Simulation summary

Task: estimate the GGA-PBE result for Ti6BiSb (space group Pm-3, no. 200).
Answer: total spin moment 0.00 μB/formula unit

Q: What does HSE give for UIr2Ge2 (space group P4/nmm, no. 129) (remark: not the ground state)?
A: The total spin moment is 2.47 μB/formula unit.

Q: What does r²SCAN give for Hf2Ta8CuC9N2 (space group R-3m)?
A: The total spin moment is 0.00 μB/formula unit.

Q: What does HSE give for Li2CoSnO4 (space group P2/m, no. 10) (remark: other calculations of this phase find no net moment)?
A: The total spin moment is 3.00 μB/formula unit.

Task: estimate the r²SCAN result for BaCu2S2 (space group Pnma, no. 62).
Answer: total spin moment 0.00 μB/formula unit

Q: What does r²SCAN give for Sm2Mg3Os (space group P4/mmm, no. 123) (remark: 4f moments left out)?
A: The total spin moment is 0.00 μB/formula unit.

Q: What does r2SCAN+rVV10 give for FeCH3PO3·H2O (space group P21, no. 4)?
A: The total spin moment is 0.00 μB/formula unit.

Q: What does PBE+U give for FeReO3F2 (space group Cmcm, no. 63) (remark: another spin order may be lower)?
A: The total spin moment is 3.00 μB/formula unit.

Q: What does r2SCANh give for Mg4CdS5 (space group I-4m2)?
A: The total spin moment is 0.00 μB/formula unit.

Q: What does optB88-vdW give for Mn2NiO3 (space group P-3m1, no. 164)?
A: The total spin moment is 0.00 μB/formula unit.

Task: estimate the r2SCAN+rVV10 result for LiSr2CeTe4 (space group P2/m, no. 10).
Answer: total spin moment 0.00 μB/formula unit

Task: estimate the r²SCAN result for BaCuSi (space group P213, no. 198).
Answer: total spin moment 0.00 μB/formula unit

Task: estimate the r²SCAN result for Cd2SeS (space group P3m1, no. 156).
Answer: total spin moment 0.00 μB/formula unit

Task: estimate the PBEsol+SOC result for Fe4NiGa2 (space group R-3m, no. 166) (remark: other calculations of this phase find no net moment).
Answer: total spin moment 8.31 μB/formula unit

Task: estimate the GGA-PBEsol result for Ag2CoSn (space group Pm, no. 6) (remark: another spin order may be lower).
Answer: total spin moment 1.39 μB/formula unit

Task: estimate the r2SCAN-L result for Cs2RuI6 (space group Fm-3m, no. 225) (remark: another spin order may be lower).
Answer: total spin moment 2.00 μB/formula unit

Q: What does r²SCAN give for FeF4 (space group I41/amd, no. 141)?
A: The total spin moment is 0.00 μB/formula unit.

Q: What does r²SCAN give for Sr2TiGeO6 (space group Fm-3m, no. 225)?
A: The total spin moment is 0.00 μB/formula unit.

Q: What does r2SCAN+rVV10 give for Sc5GaTe4 (space group Cmcm, no. 63)?
A: The total spin moment is 0.00 μB/formula unit.

Task: estimate the r²SCAN result for FePtPd6 (space group Cmcm, no. 63) (remark: another spin order may be lower).
Answer: total spin moment 5.81 μB/formula unit

Task: estimate the r2SCAN+rVV10 result for Ca3VN3 (space group Cmcm).
Answer: total spin moment 0.00 μB/formula unit

Task: estimate the GGA-PBE result for KNaNiH6 (space group F-43m, no. 216).
Answer: total spin moment 0.00 μB/formula unit

Q: What does r²SCAN give for AgIn3Sb2Te2 (space group P-4m2, no. 115)?
A: The total spin moment is 0.00 μB/formula unit.

Task: estimate the r²SCAN result for Cs2BiCuBr6 (space group Cm).
Answer: total spin moment 0.00 μB/formula unit

Task: estimate the r²SCAN result for NiCrF6 (space group Fm-3m, no. 225).
Answer: total spin moment 4.0 μB/formula unit

Q: What does GGA-PBEsol give for HfGa (space group Pnma)?
A: The total spin moment is 0.00 μB/formula unit.

Q: What does r²SCAN give for Mg2SnO4 (space group P4122)?
A: The total spin moment is 0.00 μB/formula unit.

Q: What does r²SCAN give for YPt2Cu7Au3 (space group Imm2, no. 44)?
A: The total spin moment is 0.00 μB/formula unit.

Q: What does GGA-PBEsol give for NiO (space group Fm-3m, no. 225) (remark: in its own antiferromagnetic order)?
A: The total spin moment is 0.00 μB/formula unit.

Task: estimate the r2SCAN+U result for K2MgZnF6 (space group Fm-3m, no. 225).
Answer: total spin moment 0.00 μB/formula unit

Task: estimate the HSE result for Cu2MgSiSe3S (space group Cm, no. 8).
Answer: total spin moment 0.00 μB/formula unit

Task: estimate the HSE result for Be2Ge2AsP3 (space group C2).
Answer: total spin moment 0.00 μB/formula unit